First-principles data

Al2 Mg1 O4(11-20) slab (P3m1, #156), top layer a half layer of AlO₂, then MgAlO₂, from the bulk band edges by DFT-HSE06 -> E_vac − E_VBM 7.40 eV
Na2TaBiS6 (R-3) by MACE-MPA-0 (machine-learned potential) -> G_VRH 8.37 GPa, polycrystalline Young's modulus (Hill) 23.18 GPa, ν (Hill average) 0.386, polycrystalline longitudinal elastic wave velocity vl 3.174 km s⁻¹, isotropic aggregate VS 1.370 km s⁻¹, elastic-constant Debye temperature TD 161.1 K
Al1 I4 Tl1 (P2₁/c, #14) by r2SCAN+rVV10 -> principal EFG component Vzz at the Tl site -3.11 ×10²¹ V/m², ηQ(Tl) 0.84, principal EFG component Vzz at the Al site -0.24 ×10²¹ V/m², ηQ(Al) 0.67, magnitude of the Al quadrupole coupling constant 0.836 MHz, frequency of the uppermost Al NQR line 0.234 MHz
C2 Mg1 (P4₂/mnm, #136), under biaxial strain of +0.8% in the (001) plane by DFT-r2SCAN -> V/N 12.8 A^3/atom